Computed values

crystal	space group	system	method	remark	result	experiment
TmNiAl2	Cmcm	-	r2SCAN meta-GGA	-	mean Bader basin volume V_Bader of Tm 16.0 Å³; mean Bader basin volume V_Bader of Ni 26.2 Å³; mean Bader basin volume V_Bader of Al 13.0 Å³	-
rhombohedral Al2O3 (01-12)/CuInSe2 (101) interface	-	-	r2SCAN+rVV10	-	work of separation (WoS) 0.459 J/m2; shortest film–substrate distance 2.22 angstrom; dipole-induced potential shift at the interface -0.941 eV	-
NaCaLuH6	P-6	-	r2SCAN meta-GGA	-	m*_DOS (electrons) 3.4 m0; effective density of states at the conduction band edge at 300 K 1.6e+20 cm⁻³; energy difference between the first and second conduction bands 0.65 eV; effective mass of a hole (m*h) 1.7 m0; valence-band density-of-states effective mass 4.2 m0; Nv at 300 K 2.1e+20 cm⁻³	-
Ti2S	Pnnm	-	r2SCAN meta-GGA	-	maximum phonon frequency 421 cm⁻¹; average phonon frequency ⟨ω⟩ 264 cm⁻¹; Debye characteristic temperature from the first moment of the phonon spectrum 506 K; widest gap in the phonon density of states 0 cm⁻¹; vibrational energy at 0 K 49.1 meV per atom; cv at 298 K 0.508 J/g·K	-
Ge1 N2 Sn1	I-42d, No. 122	at the lattice parameters of ZnGeN2	r2SCAN meta-GGA	-	wavenumber of the lowest-lying optical phonon at the Brillouin zone centre (negative if imaginary) -314.4 cm⁻¹	-
Al3 Co2	I4/mmm, No. 139	-	r2SCAN meta-GGA	-	shear elastic modulus 101 GPa; Young's modulus 251 GPa	-
MgHgSe2	R3m	-	r2SCAN+rVV10 and r2SCAN	-	highest electromechanical coupling k² in the thickness-shear mode 4.2 %; maximum effective transverse piezoelectric coefficient e31,f 0.42 C m⁻²; largest energy harvesting figure of merit e31,f²/ε 1.5 GPa	-
La1 Pu2 Te6 Tl3	C2/m, No. 12	-	r2SCAN+rVV10 shifted to the HSE06 gap	-	computed blueshift of the absorption onset from the bandgap 0.28 eV; direct absorption edge (α = 10 μm⁻¹) 2.70 eV; α_direct at λ = 589 nm 4.3 per μm; limiting efficiency of a 0.5-micrometre-thick solar cell based on the direct absorption spectrum 24.2 %	-
chalcopyrite BeSiAs2	-	point defect Be_i	r2SCAN with HSE06 band edges	-	E_ZPL (electron capture, initial charge +2) 0.98 eV; relaxation energy E_rel (electron capture, initial charge +2) 0.43 eV; PL band maximum ħω_max for radiative capture of a CBM electron in charge state +2 0.55 eV; luminescence band width at 300 K for capture of an electron by the defect with charge +2 0.35 eV	-
Co4 Ir1 Sc5	P4/mmm, No. 123	-	r2SCAN meta-GGA	-	formation energy from the elements -0.47 eV atom⁻¹	-
Bi1 N1 Pt1 Sr2	P4/mmm, No. 123	-	r2SCAN+rVV10	-	average volume per atom 24.7 Å3/atom	-
MgFeAlO4	P4122	-	r2SCAN+U	-	maximum phonon frequency 751 cm⁻¹; highest zone-centre LO frequency 739 cm⁻¹; average phonon frequency ⟨ω⟩ 421 cm⁻¹; Debye characteristic temperature from the first moment of the phonon spectrum 809 K; widest gap in the phonon density of states 0 cm⁻¹; vibrational energy at 0 K 78.4 meV per atom	MgFeAlO4 (spinel, Fd-3m): Debye temperature 500 K
O4 V1	C2/c, No. 15	-	evGW@r2SCAN	-	computed smallest valence-to-conduction band gap at the same k-point 3.620 eV	-
Pu1 Rb1 S4 V1	P21/m, No. 11	-	r2SCAN+rVV10	-	energy above the convex hull 58 meV per atom; cohesive energy (E_coh) 4.66 eV atom⁻¹; mass density 4.69 g/cm^3; formation energy with SOC -1.543 eV atom⁻¹	-
As1 Cu1 K2	Cmcm, No. 63	Cu vacancy diffusion, ion charge: 1, path: the easiest	HSE06 on a learned potential's paths	-	E_mig 1.13 eV	-
B2 Ge2 Pt7	Cmmm, No. 65	-	r2SCAN meta-GGA	-	average volume per atom 14.6 Å3/atom	-
Au1 Ca1 Ru1 Si2	I-4m2, No. 119	-	HSE06 hybrid DFT	without LO-TO splitting	highest Γ-point phonon frequency 453 cm⁻¹	-
CsNaHgF6	P3m1	-	DFT-LDA	doubtful: it includes the strain energy of another functional's geometry	formation energy from the elements -1.87 eV atom⁻¹	-
Cr1 S3 Th1	Pnma, No. 62	(010) surface plane, a half layer of Cr termination above S	r2SCAN meta-GGA	-	m_loc of the uppermost Cr sites 3.27 μB	-
Er5 Mg24	I-43m, No. 217	-	r2SCAN meta-GGA	-	elastic constant C11 85.5 GPa; elastic constant C12 20.9 GPa; elastic constant C44 19.8 GPa	-
Au6 Ca1 Zn2	P6/mmm, No. 191	-	r2SCAN meta-GGA	-	electronic density of states N(EF) with SO coupling 0.35 per eV per atom	-
Ag1 O5 Se2	C2/c, No. 15	-	HSE06 hybrid DFT	-	computed band gap Eg 1.68 eV	-
orthorhombic Gd2Mo3O12	-	-	r2SCAN meta-GGA	-	shear elastic modulus 29 GPa; Young's modulus 71 GPa	-
amorphous Si77Zr15B8 oxynitride with 55% N	-	-	r2SCAN+rVV10	a learned potential made the glass	ρ 3.165 g/cm^3; Young's modulus 142.379 GPa; average cation coordination 4.175; average bond length 1.776 angstrom; formation energy -1.886 eV atom⁻¹	-
As3 Ni1 Sr2 Zn2	P63/mmc, No. 194	-	r2SCAN meta-GGA	-	average volume per atom 22.0 Å3/atom	-
Cu1 La1 Se2	P21/c, No. 14	-	r2SCAN meta-GGA	-	per-axis rms displacement of La atoms from equilibrium at 0 K 0.037 angstrom; per-axis rms displacement of Cu atoms from equilibrium at 0 K 0.055 angstrom; per-axis rms displacement of Se atoms from equilibrium at 0 K 0.042 angstrom	-
In2 S3	Cc, No. 9	-	r2SCAN+rVV10 and r2SCAN	-	conduction-band Fröhlich electron–phonon coupling constant 0.823; polaron binding energy for electrons 23 meV; electron-polaron mass m_pol 0.25 m0; αh 1.76; binding energy of the hole polaron 52 meV; averaged LO-phonon energy ELO 28 meV	-
As2 Bi2 Hf3 Sc1	P3m1, No. 156	-	DFT (PBEsol)	-	bulk modulus B 103 GPa	-
Cs1 Lu1 S3 Zn1	Cmcm, No. 63	-	r2SCAN+rVV10	-	normalized first moment of the occupied Zn 3d projected density of states about the VBM -6.19 eV; S 3p orbital occupancy per atom 5.0; normalized first moment of the occupied S 3p projected density of states about the VBM -1.88 eV	-
Ac1 Ag2 B1 Se4	I222, No. 23	-	DD-PBE0	-	computed band gap Eg 0.84 eV	-
ilmenite NiTiO3	R-3, No. 148	ε_[1-100] = +1.5%, uniaxial	DFT (PBEsol)	not the ground state	wavenumber of the lowest-lying optical phonon at the Brillouin zone centre (negative if imaginary) 193.0 cm⁻¹	-
Ge2 S3 Sb1 Sc6	C2/m, No. 12	-	r2SCAN meta-GGA	-	average imaginary part of the interband relative permittivity (800–2500 nm) 11	-